Crystal & Space group & Method & Unit cell volume [Å³] & Number of atoms in the cell \\
\hline
Au3TlSi & P4/nmm & r²SCAN & 215.2 & 10 \\